Calculated properties

[r2SCAN meta-GGA] HfGe (Pnma): ΔHf = -0.69 eV per atom
[r2SCAN meta-GGA] Mg2ZnN2 (C2/m): ΔHf = -0.61 eV per atom
[rMS-RPBEl] Au3AlSbBi (P21/m) (remark: doubtful: it includes the strain energy of another functional's geometry): ΔHf = -0.17 eV per atom
[r2SCAN meta-GGA] SmAu4Al6 (I4/mmm): ΔHf = -0.62 eV per atom
[DFT (PBEsol)] Ti2Ni12Si7 (P-3): ΔHf = -0.65 eV per atom
[DFT (PBEsol)] LuGeTe (P4/nmm): ΔHf = -0.88 eV per atom
[r2SCAN meta-GGA] Na3YBr6 (P2_1/c): ΔHf = -1.94 eV per atom
[r2SCAN meta-GGA] BaAu2P4 (I4/mmm): ΔHf = -0.44 eV per atom